Within r²SCAN+rVV10, Cu2SbTe2 [P63/mmc] is found to have an energy above hull (E_hull) of 34 meV atom⁻¹, a cohesive energy per atom of 3.26 eV atom⁻¹, a N(EF) of 0.43 per eV per atom, a γ_band of 5.10 mJ/(mol K²), a mass per unit volume of 7.41 g/cm3 and a formation energy E_f calculated with spin–orbit coupling (SOC) of -0.047 eV atom⁻¹. InCuNiHf [F4̄3m, #216] was studied in PET-OMAD-S (machine-learned potential), where its lowest optical phonon frequency at Γ (imaginary shown as negative) equals 129.7 cm-1, its linear CTE α_avg (300 K) equals 13.07 ppm/°C, its Gruneisen gamma at 300 K equals 2.098, its isobaric heat capacity at 300 K equals 98.44 J/(mol K) and its S_298.15 equals 152.12 J/(mol K). Within PBEsol+DMFT, Ru₂CaSrSiGe [P4mm, #99] is found to have a Sommerfeld coefficient of 4.038 mJ/(mol K²). Within r²SCAN, GaAl5P6 [Pmm2] is found to have a lowest optical phonon frequency at Γ (imaginary shown as negative) of 92.76 cm-1, a linear CTE α_avg (300 K) of 3.381 ppm/°C, a Gruneisen gamma at 300 K of 0.549, an isobaric heat capacity at 300 K of 248.0 J/(mol K) and a S_298.15 of 256.6 J/(mol K).